First-principles data

Bi2OClF3 (C2/m) by r²SCAN => unit cell volume 469.8 Å³, number of atoms in the cell 28
ZnCuCs2Cl6 (I4/mmm) by r²SCAN+U+rVV10 => unit cell volume (Z = 2) 516.0 Å³
CrB-type YSi by PBEsol => unit-cell volume 168.5 Å³, number of formula units Z 4
InSc2N3 (P-3m1) by r²SCAN => unit cell volume 424.1 Å³, number of formula units Z 6
ordered Si0.875Ge0.125 (P-43m) by PET-OMat-S (machine-learned potential) => cell volume V 166.1 Å³, number of atoms in the cell 8
TiLaSi (P4/nmm) by r²SCAN => unit cell volume 136.6 Å³, number of formula units Z 2
rock-salt HfC by r²SCAN => conventional cell volume 99.52 Å³, number of atoms in the cell 8, volume per atom 12.44 Å³
ZrNb5 (P4/mmm) by r²SCAN => cell volume V 113.2 Å³, number of formula units Z 1, volume per atom 18.86 Å³